{"formula": "orthorhombic KLaSiC4N8", "sg": "P21212", "xc": "DFT-r2SCAN", "phonon free energy Fph(50 K) [meV/atom]": 110, "phonon free energy Fph(100 K) [meV/atom]": 108, "phonon free energy Fph(200 K) [meV/atom]": 97, "phonon free energy Fph(298 K) [meV/atom]": 80, "phonon free energy Fph(600 K) [meV/atom]": -2, "phonon free energy Fph(1000 K) [meV/atom]": -161}
{"formula": "Co2GaAl", "sg": "Fm-3m", "xc": "DFT-r2SCAN", "phonon free energy Fph(50 K) [meV/atom]": 44, "phonon free energy Fph(100 K) [meV/atom]": 43, "phonon free energy Fph(200 K) [meV/atom]": 32, "phonon free energy Fph(298 K) [meV/atom]": 11, "phonon free energy Fph(600 K) [meV/atom]": -93, "phonon free energy Fph(1000 K) [meV/atom]": -289}